With r2SCAN, we obtain for AlSiP (space group No. 156) a formation energy of -0.44 eV per atom.
With r2SCAN+rVV10, we obtain for GdPbLiSe$_{3}$ (space group No. 12) a calculated band gap of 1.73 eV.
Calculations on a substitutionally disordered alloy of CdSi(As$_{0.375}$P$_{0.625}$)$_{2}$ (space group No. 122) with r2SCAN yield a formation energy of -0.25 eV per atom.
With r2SCAN, we obtain for Y6C2NSe3 (space group C2/m) a states at the Fermi level per eV per atom of its element (Y 4d) of 0.33, a states at the Fermi level per eV per atom of its element (C 2p) of 0.051, a states at the Fermi level per eV per atom of its element (N 2p) of 0.032 and a states at the Fermi level per eV per atom of its element (Se 4p) of 0.043.
Calculations on Zn$_\text{Sc}$ in Sc$_{2}$S$_{3}$ (space group No. 2) (on the 2i (0.33, 0.33, 0) site) with HSE06 yield a transition level above valence band (+1/-1) of 0.36 eV and a transition level below conduction band (+1/-1) of 1.87 eV.
With r2SCAN+rVV10 with HSE06 band edges, we obtain for v$_\text{Ag}$ in GaAgTe$_{2}$ (space group No. 122) (at the defect's most favorable μ limit) a formation energy with Fermi level at valence band top (charge 0) of 0.46 eV and a formation energy with Fermi level at valence band top (charge -1) of 0.49 eV.
As measured, SnO2 (P42/mnm) has a highest zone-centre phonon of 776 cm⁻¹ (rutile, B2g Raman). With HSE06, we obtain for tetragonal rutile SnO$_{2}$ (remark: without LO-TO splitting) a highest zone-center phonon frequency of 776 cm⁻¹.
Calculations on SnLa$_{6}$Sb (space group No. 123) with r2SCAN yield a states at the Fermi level of 1.28 per eV per atom.